[DFT-r2SCAN] Zr3PdGa3 (space group C2/m): absorption cross section per unit volume of a small sphere in water from 400 to 700 nm = 17 μm²/μm³, absorption cross section per unit volume of a small sphere in water from 700 to 1350 nm = 6.2 μm²/μm³
[r2SCAN with HSE06 band edges] Ca2TiSnSi2O10 (space group P-1), point defect Al_Ti: emission FWHM at room temperature for electron capture in charge state 0 = 0.75 eV
[DFT-r2SCAN] LiGd(CO3)2 (space group C2/c): average Bader volume of Li = 3.0 Å3, average Bader volume of Gd = 14.0 Å3, average Bader volume of C = 3.0 Å3, average Bader volume of O = 13.6 Å3
[r2SCAN with spin–orbit coupling] MoFeSn (space group F-43m): spin-splitting energy ΔE (VB) = 120 meV, conduction-band spin splitting = 0.00 meV, SOC-induced spin-splitting parameter α (conduction band) = 0.12 eV Å